First-principles data

## PdFeW₂ (P4/nmm, tetragonal)
r²SCAN results
unit cell volume: 119.5 Å³
number of atoms in the cell: 8